Simulation summary

Mn5Al8 (I-43m)
functional: DFT-r2SCAN
total magnetic moment: 0.00 μB per formula unit

FeCo3Ga4 (P4/mmm)
functional: DFT-r2SCAN
total magnetic moment: 0.00 μB per formula unit

K2FeSe2O6 (R-3m)
functional: PBEsol+SOC
remark: other calculations of this phase find no net moment
total magnetic moment: 4.00 μB per formula unit

UNp4S10 (I4/m)
functional: DFT-r2SCAN
total magnetic moment: 14.00 μB per formula unit

CoAl2 (P-3m1)
functional: DFT-r2SCAN
remark: other calculations of this phase find no net moment
total magnetic moment: 0.88 μB per formula unit

SrTi(AsO4)2 (C2/m)
functional: DFT-r2SCAN
total magnetic moment: 0.00 μB per formula unit

AgBiOTe (P4/nmm)
functional: DFT-HSE06
total magnetic moment: 0.00 μB per formula unit

YRh3B2 (P6/mmm)
functional: DFT-r2SCAN
total magnetic moment: 0.00 μB per formula unit

ZnSi2N2Br4 (P21)
functional: DFT-r2SCAN
total magnetic moment: 0.00 μB per formula unit

Co2PdNi (Pmmm)
functional: DFT-PBE
remark: another spin order may be lower
total magnetic moment: 4.68 μB per formula unit

Ti4Cr2InGe (P-4m2)
functional: DFT-r2SCAN
total magnetic moment: 0.91 μB per formula unit

V7Sb3O24 (P1)
functional: r²SCAN+U
total magnetic moment: 2.00 μB per formula unit

Ti8GeSi7 (Pm)
functional: DFT-r2SCAN
total magnetic moment: 0.00 μB per formula unit

MgCrO2 (R-3m)
functional: HSE03
remark: not the ground state
total magnetic moment: 2.0 μB per formula unit

hexagonal WC (P-6m2)
functional: DFT-r2SCAN
total magnetic moment: 0.00 μB per formula unit

Pd2CuZn (Fm-3m)
functional: DFT-PBEsol
total magnetic moment: 0.00 μB per formula unit